* half-Heusler YPtSb: DFT (r2SCAN) constant-volume heat capacity (Cv, 50 K) 29.7 J/(mol K), constant-volume heat capacity (Cv, 100 K) 55.8 J/(mol K), constant-volume heat capacity (Cv, 200 K) 69.0 J/(mol K), constant-volume heat capacity (Cv, 298 K) 72.3 J/(mol K), constant-volume heat capacity (Cv, 600 K) 74.1 J/(mol K), constant-volume heat capacity (Cv, 1000 K) 74.7 J/(mol K)
* calcium aluminum tantalum oxide (Ca2AlTaO6) [P2_1/c, #14]: DFT (r2SCAN) constant-volume heat capacity (Cv, 50 K) 20 J/(mol K), constant-volume heat capacity (Cv, 100 K) 70 J/(mol K), constant-volume heat capacity (Cv, 200 K) 147 J/(mol K), constant-volume heat capacity (Cv, 298 K) 188 J/(mol K), constant-volume heat capacity (Cv, 600 K) 230 J/(mol K), constant-volume heat capacity (Cv, 1000 K) 242 J/(mol K)
* Si5H8Cl4 [I-4, #82]: r²SCAN+rVV10 constant-volume heat capacity (Cv, 50 K) 78 J/(mol K), constant-volume heat capacity (Cv, 100 K) 133 J/(mol K), constant-volume heat capacity (Cv, 200 K) 201 J/(mol K), constant-volume heat capacity (Cv, 298 K) 252 J/(mol K), constant-volume heat capacity (Cv, 600 K) 328 J/(mol K), constant-volume heat capacity (Cv, 1000 K) 372 J/(mol K)
* Nb-Fe-Ni-Sn compound Nb2FeNiSn2 [I-42d, #122]: DFT (r2SCAN) constant-volume heat capacity (Cv, 50 K) 28.8 J/(mol K), constant-volume heat capacity (Cv, 100 K) 82.8 J/(mol K), constant-volume heat capacity (Cv, 200 K) 126.0 J/(mol K), constant-volume heat capacity (Cv, 298 K) 138.6 J/(mol K), constant-volume heat capacity (Cv, 600 K) 147.0 J/(mol K), constant-volume heat capacity (Cv, 1000 K) 148.8 J/(mol K)
* Sr2Ge3O8 [C2/m, #12]: DFT (r2SCAN) constant-volume heat capacity (Cv, 50 K) 35 J/(mol K), constant-volume heat capacity (Cv, 100 K) 95 J/(mol K), constant-volume heat capacity (Cv, 200 K) 188 J/(mol K), constant-volume heat capacity (Cv, 298 K) 242 J/(mol K), constant-volume heat capacity (Cv, 600 K) 299 J/(mol K), constant-volume heat capacity (Cv, 1000 K) 315 J/(mol K)
* YCuSe2 [C2/m]: DFT (r2SCAN) constant-volume heat capacity (Cv, 50 K) 36.8 J/(mol K), constant-volume heat capacity (Cv, 100 K) 72.0 J/(mol K), constant-volume heat capacity (Cv, 200 K) 91.2 J/(mol K), constant-volume heat capacity (Cv, 298 K) 96.0 J/(mol K), constant-volume heat capacity (Cv, 600 K) 98.8 J/(mol K), constant-volume heat capacity (Cv, 1000 K) 99.6 J/(mol K)
* barium calcium copper oxide (Ba4CaCu3O9) [Pm-3n, #223]: DFT (r2SCAN) constant-volume heat capacity (Cv, 50 K) 88 J/(mol K), constant-volume heat capacity (Cv, 100 K) 207 J/(mol K), constant-volume heat capacity (Cv, 200 K) 320 J/(mol K), constant-volume heat capacity (Cv, 298 K) 364 J/(mol K), constant-volume heat capacity (Cv, 600 K) 406 J/(mol K), constant-volume heat capacity (Cv, 1000 K) 416 J/(mol K)
* monoclinic PrSc3(BO3)4: DFT (r2SCAN) constant-volume heat capacity (Cv, 50 K) 38 J/(mol K), constant-volume heat capacity (Cv, 100 K) 120 J/(mol K), constant-volume heat capacity (Cv, 200 K) 244 J/(mol K), constant-volume heat capacity (Cv, 298 K) 316 J/(mol K), constant-volume heat capacity (Cv, 600 K) 424 J/(mol K), constant-volume heat capacity (Cv, 1000 K) 466 J/(mol K)
* K2SO4 [Pnma, #62]: DFT (r2SCAN) constant-volume heat capacity (Cv, 50 K) 42.0 J/(mol K), constant-volume heat capacity (Cv, 100 K) 79.1 J/(mol K), constant-volume heat capacity (Cv, 200 K) 107.8 J/(mol K), constant-volume heat capacity (Cv, 298 K) 126.0 J/(mol K), constant-volume heat capacity (Cv, 600 K) 154.7 J/(mol K), constant-volume heat capacity (Cv, 1000 K) 165.9 J/(mol K) [experiment: heat capacity = 131.5 J/(mol K) (298 K)]
* rubidium potassium thallium iodide (RbK2TlI4) [P2/m, #10]: r²SCAN+rVV10 constant-volume heat capacity (Cv, 50 K) 144.0 J/(mol K), constant-volume heat capacity (Cv, 100 K) 181.6 J/(mol K), constant-volume heat capacity (Cv, 200 K) 195.2 J/(mol K), constant-volume heat capacity (Cv, 298 K) 197.6 J/(mol K), constant-volume heat capacity (Cv, 600 K) 199.2 J/(mol K), constant-volume heat capacity (Cv, 1000 K) 199.2 J/(mol K)
* lanthanum cobalt aluminum sulfide (La3CoAlS7) [P6_3, #173]: DFT (r2SCAN) constant-volume heat capacity (Cv, 50 K) 77 J/(mol K), constant-volume heat capacity (Cv, 100 K) 169 J/(mol K), constant-volume heat capacity (Cv, 200 K) 248 J/(mol K), constant-volume heat capacity (Cv, 298 K) 274 J/(mol K), constant-volume heat capacity (Cv, 600 K) 293 J/(mol K), constant-volume heat capacity (Cv, 1000 K) 296 J/(mol K)
* YOF [P2_1/c, #14]: DFT (r2SCAN) constant-volume heat capacity (Cv, 50 K) 8.7 J/(mol K), constant-volume heat capacity (Cv, 100 K) 26.7 J/(mol K), constant-volume heat capacity (Cv, 200 K) 51.3 J/(mol K), constant-volume heat capacity (Cv, 298 K) 61.8 J/(mol K), constant-volume heat capacity (Cv, 600 K) 71.1 J/(mol K), constant-volume heat capacity (Cv, 1000 K) 73.5 J/(mol K)
* C36 HfZn2: DFT (r2SCAN) constant-volume heat capacity (Cv, 50 K) 25.8 J/(mol K), constant-volume heat capacity (Cv, 100 K) 53.7 J/(mol K), constant-volume heat capacity (Cv, 200 K) 68.4 J/(mol K), constant-volume heat capacity (Cv, 298 K) 71.7 J/(mol K), constant-volume heat capacity (Cv, 600 K) 74.1 J/(mol K), constant-volume heat capacity (Cv, 1000 K) 74.7 J/(mol K)
* LaHO [P4/nmm, #129]: DFT (r2SCAN) constant-volume heat capacity (Cv, 50 K) 10.2 J/(mol K), constant-volume heat capacity (Cv, 100 K) 24.3 J/(mol K), constant-volume heat capacity (Cv, 200 K) 41.1 J/(mol K), constant-volume heat capacity (Cv, 298 K) 51.3 J/(mol K), constant-volume heat capacity (Cv, 600 K) 65.7 J/(mol K), constant-volume heat capacity (Cv, 1000 K) 71.1 J/(mol K)
* ordered Hf0.5Ti0.5O2 [P2_12_12, #18]: DFT (r2SCAN) constant-volume heat capacity (Cv, 50 K) 7.2 J/(mol K), constant-volume heat capacity (Cv, 100 K) 20.7 J/(mol K), constant-volume heat capacity (Cv, 200 K) 43.8 J/(mol K), constant-volume heat capacity (Cv, 298 K) 56.4 J/(mol K), constant-volume heat capacity (Cv, 600 K) 69.0 J/(mol K), constant-volume heat capacity (Cv, 1000 K) 72.6 J/(mol K)
* Zr2O(AsO4)2 [C2/m, #12]: DFT (r2SCAN) constant-volume heat capacity (Cv, 50 K) 38 J/(mol K), constant-volume heat capacity (Cv, 100 K) 101 J/(mol K), constant-volume heat capacity (Cv, 200 K) 187 J/(mol K), constant-volume heat capacity (Cv, 298 K) 235 J/(mol K), constant-volume heat capacity (Cv, 600 K) 292 J/(mol K), constant-volume heat capacity (Cv, 1000 K) 312 J/(mol K)
* sodium aluminum molybdenum oxide (NaAlMo2O8) [C2/c, #15]: DFT (r2SCAN) constant-volume heat capacity (Cv, 50 K) 41 J/(mol K), constant-volume heat capacity (Cv, 100 K) 100 J/(mol K), constant-volume heat capacity (Cv, 200 K) 176 J/(mol K), constant-volume heat capacity (Cv, 298 K) 217 J/(mol K), constant-volume heat capacity (Cv, 600 K) 270 J/(mol K), constant-volume heat capacity (Cv, 1000 K) 287 J/(mol K)
* RbBa2(N3)5 [P2/c, #13]: DFT (r2SCAN) constant-volume heat capacity (Cv, 50 K) 106 J/(mol K), constant-volume heat capacity (Cv, 100 K) 203 J/(mol K), constant-volume heat capacity (Cv, 200 K) 275 J/(mol K), constant-volume heat capacity (Cv, 298 K) 311 J/(mol K), constant-volume heat capacity (Cv, 600 K) 373 J/(mol K), constant-volume heat capacity (Cv, 1000 K) 409 J/(mol K)
* nickel chromium oxide (NiCrO4) [Cmcm, #63]: r²SCAN+U constant-volume heat capacity (Cv, 50 K) 12.0 J/(mol K), constant-volume heat capacity (Cv, 100 K) 42.6 J/(mol K), constant-volume heat capacity (Cv, 200 K) 85.2 J/(mol K), constant-volume heat capacity (Cv, 298 K) 106.8 J/(mol K), constant-volume heat capacity (Cv, 600 K) 134.4 J/(mol K), constant-volume heat capacity (Cv, 1000 K) 143.4 J/(mol K)
* strontium lanthanum oxide (Sr2La2O5) [Cmce, #64]: DFT (r2SCAN) constant-volume heat capacity (Cv, 50 K) 46.8 J/(mol K), constant-volume heat capacity (Cv, 100 K) 110.7 J/(mol K), constant-volume heat capacity (Cv, 200 K) 174.6 J/(mol K), constant-volume heat capacity (Cv, 298 K) 198.0 J/(mol K), constant-volume heat capacity (Cv, 600 K) 216.9 J/(mol K), constant-volume heat capacity (Cv, 1000 K) 221.4 J/(mol K)
* Mg4NF5 [C2/m, #12]: DFT (r2SCAN) constant-volume heat capacity (Cv, 50 K) 19 J/(mol K), constant-volume heat capacity (Cv, 100 K) 74 J/(mol K), constant-volume heat capacity (Cv, 200 K) 160 J/(mol K), constant-volume heat capacity (Cv, 298 K) 199 J/(mol K), constant-volume heat capacity (Cv, 600 K) 235 J/(mol K), constant-volume heat capacity (Cv, 1000 K) 244 J/(mol K)
* potassium gallium chloride (KGa2Cl7) [Pna2_1, #33]: r²SCAN+rVV10 constant-volume heat capacity (Cv, 50 K) 103 J/(mol K), constant-volume heat capacity (Cv, 100 K) 164 J/(mol K), constant-volume heat capacity (Cv, 200 K) 213 J/(mol K), constant-volume heat capacity (Cv, 298 K) 231 J/(mol K), constant-volume heat capacity (Cv, 600 K) 244 J/(mol K), constant-volume heat capacity (Cv, 1000 K) 248 J/(mol K)
* calcium niobium nitride (Ca3NbN3) [Cmcm, #63]: DFT (r2SCAN) constant-volume heat capacity (Cv, 50 K) 21.0 J/(mol K), constant-volume heat capacity (Cv, 100 K) 69.3 J/(mol K), constant-volume heat capacity (Cv, 200 K) 121.8 J/(mol K), constant-volume heat capacity (Cv, 298 K) 144.2 J/(mol K), constant-volume heat capacity (Cv, 600 K) 165.2 J/(mol K), constant-volume heat capacity (Cv, 1000 K) 170.8 J/(mol K)
* cesium zinc fluoride (Cs4Zn3F10) [Cmce, #64]: DFT (r2SCAN) constant-volume heat capacity (Cv, 50 K) 139 J/(mol K), constant-volume heat capacity (Cv, 100 K) 253 J/(mol K), constant-volume heat capacity (Cv, 200 K) 354 J/(mol K), constant-volume heat capacity (Cv, 298 K) 388 J/(mol K), constant-volume heat capacity (Cv, 600 K) 415 J/(mol K), constant-volume heat capacity (Cv, 1000 K) 420 J/(mol K)